Crystal  Symmetry  Theory  Result
Mg5Ni9P7  P-6  r2SCAN  cell volume V (21 atoms) 268.4 Å³
trigonal Ga$_{3}$AlN$_{3}$Sb  #156  vdW-DF-C09  conventional cell volume 121.3 Å³; number of formula units Z 1